We ran r²SCAN on CuSbTe (No. 198) and found that its reflectance (450 nm) is 63 %, its reflectance (550 nm) is 60 %, its reflectance (633 nm) is 55 % and its reflectance (650 nm) is 56 %. When diindium selenide (No. 164) is calculated with HSEsol (remark: without LO-TO splitting), the top optical phonon is 129 cm⁻¹. When MnNi8 (No. 139) is calculated with r²SCAN, the site moments (Mn) is 3.50 μB. We ran r²SCAN on the In 3d XPS peak of Ba2InO6Ru (No. 164) (reference: indium, in space group 139) and found that its binding energy from the valence band top is 443.04 eV, its binding energy shift is -0.86 eV, its initial state part of the shift is -2.21 eV and its screening part of the shift is 1.35 eV. We ran r²SCAN on amorphous Co25Fe51P19Ta5 (remark: a learned potential made the glass) and found that its density is 8.171 g/cm³, its mean coordination is 12.265, its mean bond length is 2.556 Å and its formation energy is -0.127 eV/atom. We ran r2SCAN+rVV10 on Ac3NSn (No. 221) and found that its interband ε2 (3 eV) is 9.8 and its interband ε2 (5 eV) is 5.8. When Rb2Mo3O10 (C2/c) is calculated with r²SCAN, the energy of formation is -2.21 eV per atom. We ran r2SCAN with HSE06 band edges on interstitial H in Li2GeO3 (Cmc21) and found that its unpaired electrons (charge +1) is 0.00, its unpaired electrons (charge 0) is 1 and its unpaired electrons (charge -1) is 0.00. When the (101) surface of CoGe3La (No. 107) (outermost layer Ge, subsurface Ge and Co) is calculated with r²SCAN, the work function is 4.74 eV. We ran r2SCAN + SOC on CoHf2P2 (No. 194) and found that its orbital moments (spins along [120], Co) is 0.063 μB. When Au4InSb2Sn (No. 69) is calculated with HSE, the volume is 23.1 Å³ per atom. When CaAg2GeS4 (I222) (+1.5% uniaxial strain along [100]) is calculated with LDA (remark: doubtful: differences from other cells or methods may come from unequal k-meshes, smearings or other settings; without LO-TO splitting), the top optical phonon is 389 cm⁻¹. We ran r²SCAN on the (102) surface of BiGd3O7 (No. 2) (outermost layer 3 O, subsurface 3 O and O) and found that its moment within spheres of topmost atoms (Gd) is 6.83 μB. We ran r2SCAN + SOC on conduction electrons in F3GaH3N (No. 39) and found that its Seebeck coefficient at 600 K (doping 1e+18 per cm³) is -503 μV/K, its Seebeck coefficient at 600 K (doping 1e+19 per cm³) is -307 μV/K and its Seebeck coefficient at 600 K (doping 1e+20 per cm³) is -130 μV/K. We ran r2SCAN+rVV10 on C18H12F4I2N2 (P-1) and found that its elastic constant (C44) is 13.6 GPa, its elastic constant (C55) is 11.2 GPa, its elastic constant (C66) is 25.3 GPa, its elastic constant (C14) is 10.5 GPa, its elastic constant (C15) is -9.3 GPa and its elastic constant (C16) is -15.7 GPa. We ran r2SCAN+rVV10 on C15H14N2O (No. 2) and found that its elastic constant (C11) is 18.7 GPa, its elastic constant (C12) is 9.9 GPa, its elastic constant (C13) is 9.3 GPa, its elastic constant (C22) is 30.2 GPa, its elastic constant (C23) is 6.8 GPa and its elastic constant (C33) is 22.7 GPa.